Calculated properties

At the PET-OMAD-S (machine-learned potential) level, In$_{3}$Ga$_{2}$As$_{3}$Sb$_{2}$ in Imm2, #44 shows a unit-cell volume of 566.5 Å³ and a number of formula units Z of 2. According to r²SCAN+rVV10, monoclinic Sr2ScRuO6 in C2/m, monoclinic has a unit-cell volume of 250.8 Å³ and a number of atoms in the cell of 20.